According to r2SCAN+U, columbite-type nickel(II) metavanadate has a modulus of the vanadium nuclear quadrupole coupling e²Qq/h of 5.58 MHz and a highest nuclear quadrupole resonance frequency of vanadium of 1.19 MHz. According to r2SCAN+U, ZnMnIn$_2$F$_6$ (space group Fm-3m, No. 225) has a modulus of the manganese nuclear quadrupole coupling e²Qq/h of 0.089 MHz, a highest nuclear quadrupole resonance frequency of manganese of 0.027 MHz, a main component V$_{zz}$ of the EFG tensor at In of 0.00 ×10²¹ V/m², a main component V$_{zz}$ of the EFG tensor at F of 7.33 ×10²¹ V/m² and a (V$_{xx}$ − V$_{yy}$)/V$_{zz}$ at the F site of 0.00. According to r²SCAN, Gd$_2$MgO$_2$Se$_2$ (space group P4$_2$/nmc, No. 137) has a modulus of the magnesium nuclear quadrupole coupling e²Qq/h of 3.14 MHz, a highest nuclear quadrupole resonance frequency of magnesium of 0.941 MHz, a main component V$_{zz}$ of the EFG tensor at O of 0.89 ×10²¹ V/m², a (V$_{xx}$ − V$_{yy}$)/V$_{zz}$ at the O site of 0.11, a modulus of the oxygen nuclear quadrupole coupling e²Qq/h of 0.551 MHz and a highest nuclear quadrupole resonance frequency of oxygen of 0.165 MHz. According to r2SCAN+U, PdCrSbO$_6$ (space group P4$_2$nm, No. 102) has a modulus of the antimony nuclear quadrupole coupling e²Qq/h of 74.0 MHz and a highest nuclear quadrupole resonance frequency of antimony of 20.0 MHz.